Formula & Symmetry & Method & Spectral reflectance R(λ) at 450 nm [%] & Spectral reflectance R(λ) at 550 nm [%] & Spectral reflectance R(λ) at 633 nm [%] & Spectral reflectance R(λ) at 650 nm [%] \\
\hline
Zr$_2$Cu$_2$SnSiAs$_2$ & P$\bar{4}$m2, tetragonal & DFT-r2SCAN & 47 & 50 & 51 & 51 \\
PtSn$_4$ & P4/nbm, tetragonal & DFT-r2SCAN & 67 & 70 & 70 & 70 \\
Ba$_2$Pd$_3$ZnGa$_4$ & P$\bar{4}$m2, tetragonal & DFT-r2SCAN & 56 & 70 & 66 & 67 \\
Sc$_3$PdGaAl$_2$Ge$_2$ & Amm2, orthorhombic & DFT-r2SCAN & 50 & 51 & 51 & 51 \\
Y$_6$As$_3$P$_2$Te & C2/m, monoclinic & DFT-r2SCAN & 35 & 35 & 34 & 34 \\
Sc$_3$NbRh$_4$ & P4/mmm, tetragonal & DFT-r2SCAN & 37 & 49 & 57 & 58 \\
Y$_3$Mg$_3$IrPt$_2$ & P$\bar{6}$2m, hexagonal & DFT-r2SCAN & 45 & 54 & 62 & 62 \\
Ba$_3$Sr$_2$Al$_5$Sn & P$\bar{6}$m2, hexagonal & DFT-r2SCAN & 47 & 52 & 54 & 54 \\
monoclinic Ta$_6$S & - & DFT-r2SCAN & 54 & 55 & 56 & 56 \\
Sc$_2$Mg$_2$Tc & I4/mmm, tetragonal & DFT-r2SCAN & 51 & 54 & 57 & 57 \\
Pd15Sn4Bi & P4/mmm & DFT-r2SCAN & 64 & 67 & 67 & 67 \\
HfRhPtAu & I$\bar{4}$m2, tetragonal & DFT-r2SCAN & 56 & 47 & 52 & 53 \\
La$_3$Bi$_2$Sb & Immm, orthorhombic & r2SCAN+rVV10 & 39 & 38 & 36 & 36 \\
LaPd$_4$Cu$_2$ & I4/mmm, tetragonal & DFT-r2SCAN & 48 & 51 & 53 & 53 \\
Sr$_6$BiO$_8$ & Fm$\bar{3}$m, cubic & DFT-r2SCAN & 10 & 14 & 11 & 11 \\
Zr$_2$Pt$_9$Sb & P4/mmm, tetragonal & DFT-r2SCAN & 58 & 56 & 57 & 57 \\